## tetragonal tungsten silicide [I4/mmm]
DFT (PBE) results
ρ: 9.72 g/cm³
decomposition energy (negative if stable): -250 meV atom⁻¹
E_coh: 6.18 eV per atom
DOS(E_F): 0.076 per eV per atom
measured: density = 9870 kg/m³ (C11b)

## Ca13Ni2Sn2 [Immm]
r2SCAN meta-GGA results
ρ: 2.61 g/cm³
E_coh: 2.74 eV per atom
DOS(E_F): 0.556 per eV per atom

## Cs2Co2O5 [R-3m]
r2SCAN+U results
ρ: 4.51 g/cm³
decomposition energy (negative if stable): 131 meV atom⁻¹

## Ti2BrCl3 [Ima2]
r2SCAN+U+rVV10 results
ρ: 3.22 g/cm³
decomposition energy (negative if stable): 17 meV atom⁻¹

## rock-salt yttrium monosulphide
r2SCAN+D4 results
ρ: 4.80 g/cm³
DOS(E_F): 0.443 per eV per atom
measured: density = 4.92 g/cm³ (cubic)

## BaSc2Ti3Ru4 [P4/nmm]
r2SCAN meta-GGA results
ρ: 5.86 g/cm³
E_coh: 5.53 eV per atom
DOS(E_F): 0.38 per eV per atom

## CrRuP4 [P2/m]
r2SCAN+rVV10 results
ρ: 5.23 g/cm³
decomposition energy (negative if stable): 66 meV atom⁻¹
E_coh: 4.64 eV per atom

## SbF3 (Swarts reagent) [Ama2]
r2SCAN+D4 results
ρ: 4.66 g/cm³
decomposition energy (negative if stable): -80 meV atom⁻¹
measured: density = 4.379 g/cm³ (orthorhombic, 294 K)

## B2 NiGa [Pm-3m]
r2SCAN meta-GGA results
ρ: 8.95 g/cm³
decomposition energy (negative if stable): 40 meV atom⁻¹
E_coh: 4.11 eV per atom
DOS(E_F): 0.40 per eV per atom

## KB2PO6 [Cc]
r2SCAN meta-GGA results
ρ: 2.77 g/cm³
E_coh: 5.83 eV per atom

## RbCo2F6 [Imma]
r2SCAN+U results
ρ: 3.89 g/cm³
decomposition energy (negative if stable): 18 meV atom⁻¹

## Nb2Mo2O11 [C2]
r2SCAN meta-GGA results
ρ: 4.34 g/cm³
decomposition energy (negative if stable): 15 meV atom⁻¹
E_coh: 6.13 eV per atom

## ScTaRe2 [Fm-3m]
r2SCAN meta-GGA results
ρ: 15.12 g/cm³
decomposition energy (negative if stable): 186 meV atom⁻¹
E_coh: 6.98 eV per atom
DOS(E_F): 0.80 per eV per atom

## LiScBr3 [P-6c2]
HSEsol results
ρ: 3.98 g/cm³

## Sr2MgReO6 [C2/m]
DFT (PBE) results
ρ: 6.35 g/cm³
decomposition energy (negative if stable): -23 meV atom⁻¹
E_coh: 5.60 eV per atom
DOS(E_F): 0.38 per eV per atom

## SiB2P2 [I-4]
r2SCAN meta-GGA results
ρ: 2.84 g/cm³
decomposition energy (negative if stable): 106 meV atom⁻¹
E_coh: 5.05 eV per atom

## Tl2Bi3Cu3S7 [Cm]
r2SCAN meta-GGA results
ρ: 6.80 g/cm³
E_coh: 3.26 eV per atom
DOS(E_F): 0.024 per eV per atom

## Rb2CoSe2 [Ibam]
r2SCAN+rVV10 results
ρ: 4.16 g/cm³
decomposition energy (negative if stable): -50 meV atom⁻¹
E_coh: 3.40 eV per atom

## Cr2O5 (dichromium pentoxide) [C2/c]
r2SCAN+U results
ρ: 3.49 g/cm³
DOS(E_F): 0.05 per eV per atom

## HgI3 [Pmmn]
r2SCAN+D4 results
ρ: 5.60 g/cm³
decomposition energy (negative if stable): 49 meV atom⁻¹
DOS(E_F): 0.11 per eV per atom

## LiMg2Pt [Fm-3m]
DFT (PBEsol) results
ρ: 6.45 g/cm³
DOS(E_F): 0.37 per eV per atom

## LuSc(BO3)2 [R-3]
DFT (PBE) results
ρ: 5.14 g/cm³
decomposition energy (negative if stable): 0 meV atom⁻¹
E_coh: 6.99 eV per atom

## MnO (manganous oxide) [Pbca]
r2SCAN meta-GGA results
ρ: 4.38 g/cm³
decomposition energy (negative if stable): 35 meV atom⁻¹
E_coh: 4.90 eV per atom
measured: MnO (Fm-3m): cohesive energy = 915.1 kJ/mol (298 K); MnO (manganosite, periclase group, Fm-3m): density = 5.365 g/cm³

## CsCuPdF6 [Imma]
r2SCAN meta-GGA results
ρ: 4.78 g/cm³
E_coh: 3.56 eV per atom
DOS(E_F): 0.19 per eV per atom